Simulation summary

* Ni3GaTe2 in P6_3/mmc: r²SCAN+rVV10 K_0 57 GPa
* Cs3Rb3TeSe5 in P31m, 1 + 1 superlattice: mBJ (remark: doubtful) directionally averaged hole effective mass (harmonic mean) 2.961 m0
* Sc7W12MoO48 in P1: DFT-r2SCAN (remark: the magnetic order is undecided) largest atomic magnetic moment 1.52 μB, μ_0M_s 0.03 T, magnetic energy difference ΔE = E_other − E_FM (lowest-energy other order) 0.0 meV per magnetic atom
* BaIn2 in Imma: DFT-r2SCAN a-axis resistivity at 300 K 30 μΩ-cm, ρ_b(300 K) 70 μΩ-cm, electrical resistivity along the c axis at 300 K 52 μΩ-cm
* BaGa2B2O7 in Cmcm, holes: r²SCAN + spin-orbit coupling thermoelectric power (TEP) at 300 K with doping of 1e+18 per cubic centimetre 744 μV K⁻¹, thermoelectric power (TEP) at 300 K with doping of 1e+19 per cubic centimetre 545 μV K⁻¹, thermoelectric power (TEP) at 300 K with doping of 1e+20 per cubic centimetre 347 μV K⁻¹, thermoelectric power (TEP) at 300 K with doping of 1e+21 per cubic centimetre 150 μV K⁻¹
* InSbTe3 in R3m: r²SCAN+rVV10, averaged at 300 K direction-averaged hole mass 0.58 m0
* HfTiN in Pmn2_1: r²SCAN with the coupling to phonons γ (r2SCAN) 4.61 mJ/(mol K²)
* hexagonal MoS2(0001) contacted by CuAu-I-type MnPt(101): r²SCAN+rVV10 with HSE06 band edges (remark: this method failed a lab check: a barrier's change between two metals on one substrate) Schottky barrier to the conduction band 0.626 eV, Schottky barrier to the valence band 0.820 eV
* K3Tm3NpS8 in R-3m: DFT-HSE06 (remark: 4f levels left out) computed energy band gap 2.98 eV
* TiGeO4 in Cmmm, at 15 GPa: DFT-PBEsol atomic volume 9.4 A^3/atom
* α-bismuth niobate: DFT-r2SCAN theoretical density 7.24 g cm⁻³, decomposition energy ΔE_d (compound minus competing phases) -38 meV per atom, atomisation energy per atom 5.65 eV per atom; vs experiment: BiNbO4 (phase not stated): density 7.297 g/cm³ (from XRD lattice parameters)
* Ba3MgPtO6 in R-3c: DFT-r2SCAN energy above hull (E_hull) 0.0 meV per atom, atomisation energy per atom 5.20 eV per atom, theoretical density 7.14 g cm⁻³, energy of formation including the spin-orbit interaction -2.427 eV per atom
* Ba4AuIn2 in I4/mmm: DFT-r2SCAN Ba 5d PDOS at E_F (states/eV/Ba atom) 0.64, Au 5d PDOS at E_F (states/eV/Au atom) 0.028, In 5s PDOS at E_F (states/eV/In atom) 0.038, In 5p PDOS at E_F (states/eV/In atom) 0.79
* ZrSiC2 in P3m1, at 2.5 GPa: DFT-PBEsol atomic volume 13.0 A^3/atom
* Ca2Zn3GaAl4 in P-4m2: DFT-r2SCAN absolute value of eQV_zz/h at the gallium nucleus 19.0 MHz, highest nuclear quadrupole resonance frequency of gallium 9.50 MHz
* Ni3Zn in C2/m: DFT-r2SCAN nearest-neighbour Ni–Ni distance 2.44 Å, NN Ni–Zn separation 2.49 Å
* C5H9ClN6O2 in P21: r²SCAN+rVV10 energy above hull (E_hull) 369 meV per atom, atomisation energy per atom 4.29 eV per atom, theoretical density 1.59 g cm⁻³
* Zr2NiRuSb2 in I-42d: DFT-r2SCAN low-frequency dielectric constant 25.4
* In2GeTe in I-42d: DFT-HSE06 (remark: k-mesh untested) κ_lat (a axis, 300 K, HSE06 BTE) 5.71 W/m-K, BTE-calculated LTC along the b axis at 300 K using HSE06 5.71 W/m-K, component of the lattice thermal conductivity tensor along c at 300 K (DFT-HSE06, BTE) 5.09 W/m-K, mean phonon thermal conductivity κ_ph at 300 K for isotopically pure material (Boltzmann transport, HSE06) 5.57 W/m-K, largest principal value of the lattice thermal conductivity tensor at 300 K (HSE06, phonon BTE) 5.71 W/m-K
* CaAg2SnSe4 in I-4: DFT-PBEsol lowest Γ-point phonon frequency excluding acoustic modes (imaginary reported as negative) 18.15 cm⁻¹
* AgW2O2F9 in P2/c: r²SCAN+rVV10 pressure derivative of the band gap -61.8 meV/GPa, computed dE_g/d ln V 1.49 eV, computed change in the smallest direct energy gap per unit volumetric strain 1.49 eV, K 24.1 GPa
* cuprite Cu2O(110) with a tetragonal Ba3In2O6(001) overlayer: r²SCAN+rVV10 minimum interfacial distance 1.78 Å
* tetragonal strontium stannate, vacant tin site, in the growth that favours it most: r²SCAN with HSE06 band edges E_f(q = -4, E_F = E_VBM) 13.80 eV
* MgZnS2 in I-42d, (102) surface: DFT-r2SCAN surface energy γ 0.60 J/m²
* brookite titania: DFT-r2SCAN average QTAIM atomic volume of Ti 6.9 Å^3, average QTAIM atomic volume of O 12.6 Å^3
* SrO2 in C2/c, (10-1) surface, ending in O over Sr: DFT-r2SCAN perpendicular relaxation of the outermost oxygen atoms away from the slab's central plane 0.00 Å
* BeAg2SiS4 in C2, C2 order: DFT-r2SCAN m_e* 0.42 m0
* WB6O12 in R-3, temperature: 300: Boltzmann equation in r²SCAN isotropic average of the lattice thermal conductivity tensor at 300 K (Boltzmann transport, r2SCAN meta-GGA) 2.61 W/m-K, lowest directional κ_L at 300 K (r2SCAN) 2.40 W/m-K, r2SCAN anisotropy ratio (max/min) of the lattice thermal conductivity κ_L at 300 K 1.3, mode-averaged phonon linewidth normalized by frequency at 300 K with the r2SCAN meta-GGA 3.0 %, coherence fraction κ_C/(κ_P + κ_C) at 300 K from r2SCAN BTE calculations 13.19 %
* RbV2PS10 in Pc: r²SCAN+rVV10 atomic volume 22.4 A^3/atom
* SrMnRuGe2 in I-4m2: DFT-r2SCAN shear elastic modulus 50.8 GPa, modulus of elasticity in tension 125 GPa, Poisson's coefficient ν 0.23, theoretical density 6.70 g cm⁻³, K 74.5 GPa, universal anisotropy index A^U 0.56
* MnGeO in Pmn21: DFT-r2SCAN worst-axis resistivity scaling figure of merit ρ_0 × λ 83.1 ×10⁻¹⁶ Ω m², current spin polarization -2 %
* Ba2Fe3B5 in C2: DFT-r2SCAN EFG V_zz (Ba) -23.5 ×10²¹ V/m², electric field gradient asymmetry η at the barium nucleus 0.14, absolute value of eQV_zz/h at the barium nucleus 134 MHz, highest nuclear quadrupole resonance frequency of barium 67.2 MHz